Calculated properties

When CuIn<sub>2</sub>PS<sub>2</sub> (space group I-4m2) (temperature: 300 K) is calculated with DFT-r2SCAN, the a-axis phonon thermal conductivity κ<sub>ph</sub> is 8.8 W/mK, the b-axis lattice thermal conductivity is 8.8 W/mK and the c-axis lattice thermal conductivity is 6.6 W/mK.